DFT results

formula & symmetry & theory & absorption cross section per particle volume (C$_{abs}$/V) for a small sphere immersed in water, 400 to 700 nm [μm²/μm³] & absorption cross section per particle volume (C$_{abs}$/V) for a small sphere immersed in water, 700 to 1350 nm [μm²/μm³] \\
\hline
ordered Hf$_{0.5}$Ti$_{0.5}$Rh & P4/mmm, tetragonal & r²SCAN & 13 & 4.8 \\
Nb$_{4}$Mo$_{3}$Rh & Pmmm, orthorhombic & r²SCAN & 11 & 2.6 \\
La$_{3}$Sb$_{2}$Te & P-3m1, trigonal & r²SCAN+rVV10 & 11 & 6.2 \\
FeNi$_{2}$ & Immm, orthorhombic & r²SCAN & 12 & 4.3 \\
Nb2NiIr & P4/mmm & r²SCAN & 10 & 4.0 \\
AgSbSe2 & Cm & r²SCAN+rVV10 & 17 & 3.1 \\
Sc$_{2}$Pd$_{9}$Sn & P4/mmm, tetragonal & r²SCAN & 11 & 4.4 \\
YNiGaGe$_{2}$ & Cmmm, orthorhombic & r²SCAN & 13 & 7.7 \\